At the r²SCAN+U+rVV10 level, K₄MnRu₄(CO₃)₈·8H₂O (space group P1̄) shows a hull distance of 3 meV/atom and a ρ_calc of 2.93 g/cm3.
According to r²SCAN+U, CrMgBiO₅ (space group P2₁/c) has a hull distance of 54 meV/atom, a ρ_calc of 5.50 g/cm3 and a formation energy E_f calculated with spin–orbit coupling (SOC) of -1.954 eV atom⁻¹.
At the r2SCAN meta-GGA level, CaGeN₂ (space group Pna2₁) shows a hull distance of 16 meV/atom, an E_coh per atom of 4.68 eV atom⁻¹ and a ρ_calc of 4.31 g/cm3.
At the r²SCAN+rVV10 level, Rb2GdErS4 (space group P-3m1) (remark: 4f levels left out) shows a hull distance of 3 meV/atom, a ρ_calc of 4.81 g/cm3 and a M_tot (excl. Er 4f) of 0.00 μB per formula unit.
According to r²SCAN+rVV10, SiHTe (space group C2/m) has a hull distance of 54 meV/atom, an E_coh per atom of 3.22 eV atom⁻¹, a ρ_calc of 3.20 g/cm3 and a formation energy E_f calculated with spin–orbit coupling (SOC) of 0.003 eV atom⁻¹.
At the r²SCAN+rVV10 level, CuC₂O₂N₂H₁₀Cl₂ (space group P1̄) shows a hull distance of 370 meV/atom, an E_coh per atom of 3.55 eV atom⁻¹ and a ρ_calc of 2.18 g/cm3.
At the r²SCAN+rVV10 level, C₁₂H₂₂N₆O₁₀ (space group P1̄) shows a hull distance of 449 meV/atom, an E_coh per atom of 4.28 eV atom⁻¹ and a ρ_calc of 1.58 g/cm3.
According to r2SCAN meta-GGA, CsBeCrS3 (space group Cmcm) has a hull distance of 0.0 meV/atom, an E_coh per atom of 4.05 eV atom⁻¹ and a ρ_calc of 3.67 g/cm3.
According to r²SCAN+U, YCrGeO5 (space group Pbam) has a hull distance of 0.0 meV/atom and a ρ_calc of 5.52 g/cm3.
According to r²SCAN+rVV10, UBaRbS₄ (space group I4mm) has a hull distance of 5 meV/atom, an E_coh per atom of 4.93 eV atom⁻¹, a ρ_calc of 4.57 g/cm3 and a formation energy E_f calculated with spin–orbit coupling (SOC) of -1.888 eV atom⁻¹.
According to r2SCAN meta-GGA, ThNa₃F₇ (space group Cm) has a hull distance of 59 meV/atom, an E_coh per atom of 5.01 eV atom⁻¹, a ρ_calc of 4.20 g/cm3 and a formation energy E_f calculated with spin–orbit coupling (SOC) of -3.617 eV atom⁻¹.
At the r²SCAN+rVV10 level, HfPbTl₂Te₄ (space group C2/c) shows a hull distance of 0.0 meV/atom, an E_coh per atom of 3.70 eV atom⁻¹, a ρ_calc of 8.15 g/cm3 and a formation energy E_f calculated with spin–orbit coupling (SOC) of -0.578 eV atom⁻¹.
According to r2SCAN meta-GGA, KBr₂F₁₁ (space group I4/mcm) has a hull distance of 11 meV/atom, an E_coh per atom of 2.25 eV atom⁻¹ and a ρ_calc of 2.75 g/cm3.
At the r²SCAN+U level, PuIn₂CsI₆ (space group P1) shows a hull distance of 35 meV/atom and a ρ_calc of 4.49 g/cm3.
At the r2SCAN meta-GGA level, pyrochlore Pt₂Y₂O₇ shows a hull distance of 0.0 meV/atom, an E_coh per atom of 5.84 eV atom⁻¹, a ρ_calc of 8.55 g/cm3 and a formation energy E_f calculated with spin–orbit coupling (SOC) of -2.261 eV atom⁻¹.
At the r²SCAN+rVV10 level, ordered Cs₀.₂₅Rb₀.₅K₀.₂₅Br (space group P2/m) shows a hull distance of 26 meV/atom, an E_coh per atom of 3.14 eV atom⁻¹ and a ρ_calc of 3.38 g/cm3.